| Formula | Space group | Case | Theory | Remark | Result | experiment |
|---|---|---|---|---|---|---|
| Pt₃TeS₅ | No. 8 | - | rev-vdW-DF2 | - | density of states within about 0.4 eV of the Fermi level 0.208 states/eV per atom | - |
| infinite-layer SrCuO2 | P4/mmm | Si substituting for Cu, 1 in 8 | HISS | - | density of states within about 0.4 eV of the Fermi level 0.143 states/eV per atom | - |
| HfTaN | P4/nmm | - | r2SCAN | - | density of states within about 0.4 eV of the Fermi level 0.435 states/eV per atom; highest zone-centre vibration of the computed cell 588.2 cm⁻¹ | - |
| Ca₂In intermetallic | No. 62 | -1% (001) biaxial strain | PBEsol | - | density of states within about 0.4 eV of the Fermi level 0.789 states/eV per atom; energy relative to the unstrained cell 1.605 meV/atom; mean in-plane stress, positive in tension -0.649 GPa | - |
| NbW2Mo5 | I4/mmm | neutral Mo vacancy (next to 8 Mo), 32-atom cell | r2SCAN+SOC | - | density of states within about 0.4 eV of the Fermi level 0.567 states/eV per atom | - |
| 2H-TaSe2 | P63/mmc | Ru substituting for Ta, 1 in 8 | TASK | - | density of states within about 0.4 eV of the Fermi level 0.353 states/eV per atom; spin polarisation near the Fermi level 3.00 %; net spin moment of the cell 0.910 μB; largest spin moment on one atom 0.267 μB | - |
| MnS₂ (manganese sulfide) | No. 6 | point defect Cuᵢ⁰, 24 atoms/cell | LDA | - | density of states within about 0.4 eV of the Fermi level 0.489 states/eV per atom; spin polarisation near the Fermi level 6.88 %; net spin moment of the cell 0.230 μB; largest spin moment on one atom 2.726 μB | - |
| CrV₂S₄ (chromium vanadium sulfide) | No. 2 | - | HSE06 | - | density of states within about 0.4 eV of the Fermi level 0.096 states/eV per atom; largest spin moment on one atom 2.780 μB | - |
| Ca₄AuGa₃ intermetallic | No. 25 | point defect In_{Au}, 1 of 4 replaced | HSE06 | - | density of states within about 0.4 eV of the Fermi level 0.492 states/eV per atom | - |
| ZrMn6GaSi5 | P-6m2 | - | PBEsol | - | density of states within about 0.4 eV of the Fermi level 0.786 states/eV per atom; spin polarisation near the Fermi level 26.35 %; largest spin moment on one atom 1.577 μB | - |
| ZrTi3Te8 | R-3m | - | r2SCAN+D3(BJ) | doubtful | density of states within about 0.4 eV of the Fermi level 0.388 states/eV per atom | - |
| CdCuSi2P4 | I-4 | - | WC | - | density of states within about 0.4 eV of the Fermi level 0.457 states/eV per atom | - |
| Ta3AlC2 | P63/mmc | +1.5% uniaxial strain along [0001], other dimensions held | PBEsol | - | density of states within about 0.4 eV of the Fermi level 0.192 states/eV per atom; energy relative to the unstrained cell 3.513 meV/atom; uniaxial stress, positive in tension 5.692 GPa | - |
| ordered Ta₀.₅Nb₀.₅N | No. 164 | - | r2SCAN | - | density of states within about 0.4 eV of the Fermi level 0.277 states/eV per atom | - |
| NbO2 | C2/m | - | PBEsol | - | density of states within about 0.4 eV of the Fermi level 0.311 states/eV per atom; shear modulus (Hill average) 46.48 GPa; Young's modulus (Hill average) 128.3 GPa; energy relative to the I41/a structure 35.04 meV/atom; Poisson's ratio (Hill average) 0.380; longitudinal speed of sound in a polycrystal 6.798 km/s | NbO2 (tetragonal, I41/a): shear modulus = 97.19 GPa (296 K, Hill average from single-crystal constants, ultrasonic pulse), Poisson's ratio = 0.318 (298 K, Hill average from single-crystal constants, ultrasonic pulse), longitudinal speed of sound = 7.832 km/s (296 K, Hill average from single-crystal constants, ultrasonic pulse) |
| FeB-type TiB | - | point defect Pb_{Ti}, 12.5% Pb doping | HSE06 | - | density of states within about 0.4 eV of the Fermi level 0.327 states/eV per atom | - |
| NbSTe | Cm | at 1.5 GPa | rVV10 | doubtful: the average over energy may be far from the value at the Fermi level itself, and can even change the other way | density of states within about 0.4 eV of the Fermi level 0.727 states/eV per atom | - |
| RhPd₃Te₆ (rhodium palladium telluride) | No. 146 | point defect Hᵢ⁰, 30 atoms/cell | HSE06 | - | density of states within about 0.4 eV of the Fermi level 0.426 states/eV per atom | - |
| Ni5Cu7 | P3m1 | -1.2% biaxial strain in the (0001) plane | vdW-DF2 | - | density of states within about 0.4 eV of the Fermi level 0.927 states/eV per atom; spin polarisation near the Fermi level -25.29 %; largest spin moment on one atom 0.369 μB | - |
| CrPt₃ intermetallic | No. 194 | - | r2SCAN+rVV10 | - | density of states within about 0.4 eV of the Fermi level 1.067 states/eV per atom; spin polarisation near the Fermi level 48.24 %; largest spin moment on one atom 3.156 μB | CrPt3 (Pm-3m): ordered moment = 2.22 μB (for Cr, 300 K, ordered alloy) |
| Ca₃MgPd₈ intermetallic | No. 8 | point defect Va_{Pd}⁰ (site 4 of 4), 36 atoms/cell | r2SCAN | - | density of states within about 0.4 eV of the Fermi level 0.486 states/eV per atom | - |
| TaNb₅C₃Te₆ | No. 8 | - | rVV10 | - | density of states within about 0.4 eV of the Fermi level 0.378 states/eV per atom; shear modulus (Hill average) 25.63 GPa; Young's modulus (Hill average) 66.93 GPa; Poisson's ratio (Hill average) 0.305 | - |
| Ca2TaPt3Si4 | C222 | Au substituting for Pt (4-fold site), 1 in 9 | r2SCAN | - | density of states within about 0.4 eV of the Fermi level 0.384 states/eV per atom | - |
| Pt₅Al intermetallic | No. 123 | point defect Va_{Pt}⁰ (site 2 of 3), 54 atoms/cell | HSE06 | - | density of states within about 0.4 eV of the Fermi level 0.705 states/eV per atom | - |
| AlIn3Te8 | C2/m | on the lattice of AlIn3Se8 | LDA | - | density of states within about 0.4 eV of the Fermi level 0.507 states/eV per atom | - |
| PtNiAl₃ intermetallic | No. 156 | - | WC | - | density of states within about 0.4 eV of the Fermi level 0.238 states/eV per atom | - |
| CoPtNiSi₃ (cobalt platinum nickel silicide) | No. 160 | - | MS2 | - | density of states within about 0.4 eV of the Fermi level 0.467 states/eV per atom | - |
| ordered AlP₀.₅As₀.₅ | No. 166 | - | LDA | - | density of states within about 0.4 eV of the Fermi level 0.327 states/eV per atom | - |
| SrY₂S₃ (strontium yttrium sulfide) | No. 164 | P3m1 atomic arrangement with 33% mixed pairs | WC | doubtful: a label or description may not fit the structure that was computed | density of states within about 0.4 eV of the Fermi level 0.359 states/eV per atom | - |
| Pb₂CdSnTe₄ (lead cadmium tin telluride) | No. 139 | - | MS-B86bl | doubtful | density of states within about 0.4 eV of the Fermi level 0.174 states/eV per atom | - |
| IrCo6Ni5 | Cmmm | +4.5% uniaxial strain along [001], other dimensions held | HISS | doubtful: the run may have ended in a false, metastable or unconverged electronic or spin state | density of states within about 0.4 eV of the Fermi level 0.306 states/eV per atom; spin polarisation near the Fermi level -32.01 %; largest spin moment on one atom 2.080 μB | - |
| Hf₃TiC₂S₂ | No. 164 | - | PBEsol | doubtful: the average over energy may be far from the value at the Fermi level itself, and can even change the other way | density of states within about 0.4 eV of the Fermi level 0.208 states/eV per atom | - |